First-principles data

Ag₂MnGeS₄ (I4̄) was studied in r2SCAN and HSE06, where its elastic constant C11 equals 76.0 GPa, its elastic constant C12 equals 55.6 GPa, its elastic constant C13 equals 54.8 GPa, its elastic constant C33 equals 73.1 GPa, its elastic constant C44 equals 18.8 GPa and its elastic constant C66 equals 25.0 GPa.
Within DFT (r2SCAN), Ta4AuZnC2 (P-6m2) is found to have a Ta 5d projected DOS at the Fermi level (states/eV per Ta atom) of 0.70, an Au 5d projected DOS at the Fermi level (states/eV per Au atom) of 0.19, a Zn 3d projected DOS at the Fermi level (states/eV per Zn atom) of 0.022 and a C 2p projected DOS at the Fermi level (states/eV per C atom) of 0.087.
Mg₄Co₇As₆ (Im3̄m) was studied in DFT (r2SCAN), where its average Bader volume of Mg equals 5.3 Å^3, its average Bader volume of Co equals 13.3 Å^3 and its average Bader volume of As equals 19.4 Å^3.
Within r2SCAN+rVV10 with HSE06 band edges, a Ba-site vacancy (V_{Ba}) in barium monotelluride (BaTe) (P6₃/mmc) is found to have an emission bandwidth at room temperature for electron capture by a center of charge -1 of 0.28 eV.